When LiVTe$_{2}$ (P-3m1) is calculated with PBE, the conventional cell volume (Z = 1) is 93.00 Å³ and the volume per atom is 23.25 Å³.

We ran r²SCAN on Re$_{7}$Mn$_{2}$Cu (P-6m2) and found that its conventional cell volume is 144.3 Å³, its number of atoms in the cell is 10 and its volume per atom is 14.43 Å³.